Simulation summary

Q: What does r2SCAN with HSE06 band edges give for Be/In2AsP (001) (remark: this method failed a lab check: a barrier's change between two contacts on one III–V crystal; this method failed a lab check: a barrier's change between two nitrides or other such compounds on Si or Ge)?
A: The electron barrier is -0.28 eV and the hole barrier is 1.03 eV.

Task: estimate the r2SCAN+rVV10 with HSE06 band edges result for the CuZn (110)/Al2O3 (0001) (corundum type) interface.
Answer: electron barrier 5.06 eV

Task: estimate the r2SCAN+rVV10 with HSE06 band edges result for orthorhombic Ag3Sn (001) on top of β-TeO3 (10-11) (remark: this method failed a lab check: a barrier's change between two metals on one substrate).
Answer: electron barrier -0.205 eV and hole barrier 3.35 eV

Task: estimate the r2SCAN with HSE06 band edges result for Re/BeTe (110) (remark: this method failed a lab check: a barrier's change between two contacts on one III–V crystal; this method failed a lab check: a barrier's change between two nitrides or other such compounds on Si or Ge).
Answer: electron barrier 1.38 eV and hole barrier 1.03 eV

Task: estimate the r2SCAN+rVV10 with HSE06 band edges result for hexagonal Ti5Si3 (10-10) on top of hexagonal AlN (10-10) (remark: this method failed a lab check: a barrier's change between two metals on one substrate).
Answer: electron barrier 2.39 eV and hole barrier 3.26 eV

Q: What does r2SCAN+rVV10 with HSE06 band edges give for Fm-3m Au(110) on P21/m TiS3(001) (remark: this method failed a lab check: a barrier's change between two metals on one substrate)?
A: The electron barrier is 0.217 eV and the hole barrier is 0.869 eV.

Q: What does r2SCAN with HSE06 band edges give for Pt2Ge/GaP (100) (remark: this method failed a lab check: a barrier's change between two contacts on one III–V crystal; this method failed a lab check: a barrier's change between two nitrides or other such compounds on Si or Ge)?
A: The electron barrier is 1.44 eV and the hole barrier is 0.80 eV.

Q: What does r2SCAN+rVV10 with HSE06 band edges give for Os(0001) on YF3(010) (β-YF3 structure)?
A: The electron barrier is 4.05 eV.

Q: What does r2SCAN with HSE06 band edges give for RhSb on ZnO(0001) (remark: this method failed its lab check)?
A: The electron barrier is -0.19 eV and the hole barrier is 2.69 eV.

Task: estimate the r2SCAN+rVV10 with HSE06 band edges result for α-Ti3SiC2 (10-12) on top of tetragonal Ba2ZrO4 (001) (remark: this method failed a lab check: a barrier's change between two metals on one substrate).
Answer: electron barrier 1.08 eV and hole barrier 3.53 eV

Q: What does r2SCAN+rVV10 with HSE06 band edges give for hexagonal Ta2GaC (0001) on top of tetragonal InGaP2 (112) [zincblende (110)] (remark: this method failed a lab check: a barrier's change between two metals on one substrate)?
A: The electron barrier is 0.576 eV and the hole barrier is 1.20 eV.

Task: estimate the r2SCAN+rVV10 with HSE06 band edges result for anti-ThCr2Si2-type Gd2BiO2 (101) on top of rhombohedral Ga2O3 (01-12) (remark: this method failed a lab check: a barrier's change between two metals on one substrate; 4f levels left out).
Answer: electron barrier 1.01 eV and hole barrier 3.62 eV

Task: estimate the r2SCAN with hybrid band edges result for a-La0.9Be0.1O0.88N0.38 on a GaN substrate (remark: a learned potential made the glass; this method failed a lab check: barrier for electrons).
Answer: electron barrier 0.922 eV

Task: estimate the r2SCAN+rVV10 with HSE06 band edges result for 1L-phosphorene in contact with NiTe2 (remark: this method failed a lab check: a barrier's change between two contacts, against spectra).
Answer: electron barrier 0.723 eV and hole barrier 0.794 eV

Q: What does r2SCAN with HSE06 band edges give for WN/Ga2AsP (110) (remark: this method failed its lab check)?
A: The electron barrier is 1.55 eV and the hole barrier is 0.25 eV.

Task: estimate the r2SCAN with HSE06 band edges result for Tl/InAlP2 (110) (remark: this method failed a lab check: a barrier's change between two contacts on one III–V crystal; this method failed a lab check: a barrier's change between two nitrides or other such compounds on Si or Ge).
Answer: electron barrier 1.25 eV and hole barrier 0.98 eV

Q: What does r2SCAN with hybrid band edges give for amorphous Zr0.8Ga0.2O1.63N0.18 on 4H-SiC (remark: a learned potential made the glass; this method failed a lab check: barrier for electrons)?
A: The electron barrier is 0.441 eV.

Q: What does r2SCAN+rVV10 with HSE06 band edges give for cubic YIr2 (100) on top of cubic Si (100) (remark: this method failed a lab check: a barrier's change between two metals on one substrate)?
A: The electron barrier is 0.70 eV and the hole barrier is 0.41 eV.

Q: What does r2SCAN+rVV10 with HSE06 band edges give for orthorhombic Hf3AlN (001) on top of orthorhombic ScAlN2 (100) [wurtzite (11-20)] (remark: this method failed a lab check: a barrier's change between two metals on one substrate)?
A: The electron barrier is 1.43 eV and the hole barrier is 2.78 eV.

Q: What does r2SCAN+rVV10 with HSE06 band edges give for fcc Au (100) on top of cubic RuS2 (100) (remark: this method failed a lab check: a barrier's change between two metals on one substrate)?
A: The electron barrier is 0.251 eV and the hole barrier is 1.50 eV.

Q: What does r2SCAN+rVV10 with HSE06 band edges give for P63/mmc Cr2AlC(10-10) on C2/m BaBiO3(010) (remark: this method failed a lab check: a barrier's change between two metals on one substrate)?
A: The electron barrier is -0.110 eV and the hole barrier is 0.698 eV.

Task: estimate the r2SCAN+rVV10 with HSE06 band edges result for bcc K (110) on top of hexagonal InGaO3 (0001) (remark: this method failed a lab check: a barrier's change between two metals on one substrate).
Answer: electron barrier -0.28 eV and hole barrier 3.58 eV

Q: What does r2SCAN with HSE06 band edges give for Tm on BAs(001) (remark: this method failed a lab check: a barrier's change between two contacts on one III–V crystal; this method failed a lab check: a barrier's change between two nitrides or other such compounds on Si or Ge; 4f levels left out)?
A: The electron barrier is 0.99 eV and the hole barrier is 0.77 eV.

Task: estimate the r2SCAN with HSE06 band edges result for ScIr/4H-SiC (0001) (remark: this method failed its lab check).
Answer: electron barrier 1.42 eV and hole barrier 1.72 eV

Q: What does r2SCAN+rVV10 with HSE06 band edges give for Fe(110) on ZnO(10−10) (wurtzite structure)?
A: The electron barrier is -0.0826 eV.

Q: What does r2SCAN+rVV10 with HSE06 band edges give for hexagonal Pt2Si3 (0001) on top of trigonal CaCd2P2 (0001) (remark: this method failed a lab check: a barrier's change between two metals on one substrate)?
A: The electron barrier is 0.690 eV and the hole barrier is 0.928 eV.

Q: What does r2SCAN+rVV10 with HSE06 band edges give for tetragonal CrO2 (100) on top of trigonal Te (10-10) (remark: this method failed a lab check: a barrier's change between two metals on one substrate)?
A: The electron barrier is 0.642 eV and the hole barrier is -0.230 eV.

Q: What does r2SCAN with HSE06 band edges give for Pd3P/3C-SiC (100) (remark: this method failed its lab check)?
A: The electron barrier is 0.65 eV and the hole barrier is 1.58 eV.

Q: What does r2SCAN with HSE06 band edges give for Hf2Ga/CdTe (110) (remark: this method failed its lab check)?
A: The electron barrier is -0.22 eV and the hole barrier is 1.46 eV.

Q: What does r2SCAN+rVV10 with HSE06 band edges give for the Ir (001)/GeO2 (110) (rutile type) interface?
A: The electron barrier is 1.07 eV.

Q: What does HSE06 give for Sb in place of Si at the interface of HfSi2(010) on Si(001) (1.69×10¹⁴ per cm²) (remark: an idealized interface; the same calculation in r2SCAN failed its lab check)?
A: The electron barrier is 0.23 eV and the hole barrier is 0.93 eV.

Q: What does HSE06 give for H_i at the Ti3SiC2(0001)/4H-SiC(0001) interface (3.05×10¹⁴ atoms/cm²) (remark: a nearly equal site gives another shift; the cell has a built-in field; an idealized interface; the same calculation in r2SCAN failed its lab check on Si and Ge)?
A: The electron barrier is 0.88 eV and the hole barrier is 2.25 eV.